BiSbTe2 in No. 156
functional: r²SCAN+rVV10
bulk modulus K: 29 GPa